Calculated properties

Compound  Space group  Theory  Cell volume V (16 atoms) [Å³]
GaLiSe2  I-42d, no. 122  r2SCAN+D4  367.8